Crystal, Symmetry, Theory, Cohesive energy Ec [eV/atom], DOS(EF) [per eV per atom], Band value of the electronic specific heat coefficient [mJ/(mol K²)], Density [g/cm^3]
Ba2Ni3N2, Aea2, r²SCAN, 4.44, 0.37, 6.09, 5.90